Calculated properties

Te4O9 [R-3] was studied in r²SCAN+rVV10, where its mass per unit volume equals 5.98 g/cm³, its E_compound − E_competing phases equals -6 meV/atom and its cohesive energy (E_coh) equals 3.84 eV per atom. Experimentally, it has a density of 5.9 g/cm³ (single crystal).
LiCo2O4 spinel was studied in DFT (r2SCAN), where its mass per unit volume equals 5.04 g/cm³, its E_compound − E_competing phases equals -26 meV/atom, its cohesive energy (E_coh) equals 4.72 eV per atom and its density of states at the Fermi level equals 0.60 per eV per atom.
PaAl4 [Imma] was studied in DFT (r2SCAN), where its mean atomic volume equals 19 Å^3/atom.
Within DFT (r2SCAN), Sr6Si2NH [C2/m] is found to have an average electron effective mass of 0.34 m0.